DFT results

HSE06 + spin-orbit coupling run on BaSnSi3O9 in P-6c2, holes finished: Seebeck coefficient at 900 K (doping 1e+18 per cm³) = 790 μV/K, Seebeck coefficient at 900 K (doping 1e+19 per cm³) = 592 μV/K, Seebeck coefficient at 900 K (doping 1e+20 per cm³) = 393 μV/K, Seebeck coefficient at 900 K (doping 1e+21 per cm³) = 195 μV/K
HSE06 + spin-orbit coupling run on LiBrO4·3H2O in No. 186, holes finished: highest power factor over relaxation time (300 K) = 11 ×10¹⁰ W/(m K² s), highest power factor over relaxation time (600 K) = 18 ×10¹⁰ W/(m K² s), highest power factor over relaxation time (900 K) = 20 ×10¹⁰ W/(m K² s)
DFT-HSE06 run on K2UTcO6 in Fm-3m finished: computed least direct gap = 2.14 eV
DFT-r2SCAN run on ScHfGe in No. 129 finished: wavelength (dip in reflectance) = 690 nm, reflectance (dip in reflectance) = 45 %
B3LYP run on Ca3Fe2Si3O12 in Ia-3d finished: bulk modulus = 146 GPa; vs expt.: bulk modulus 159 GPa (andradite (garnet), single crystal, single-crystal X-ray diffraction)
DFT-PBEsol run on Cs2AuP in No. 63 finished: bulk modulus = 20 GPa
r2SCAN with HSE06 band edges run on GaNbO4 in C2/m, N on O's site, site 4i at 0.36 0 0.3 finished: transition level above valence band (+1/0) = 1.27 eV, transition level below conduction band (+1/0) = 3.85 eV, transition level above valence band (0/-1) = 2.20 eV, transition level below conduction band (0/-1) = 2.92 eV
DFT-HSE06 run on theta-aluminum oxide in No. 12, vacancy-hydrogen pair (Vac_Al–H_i) (remark: v_Al(-3) may not be converged) finished: binding energy (positive if they attract) (v_Al(-3) + H_i(+1) → v_Al–H_i(-2)) = 3.14 eV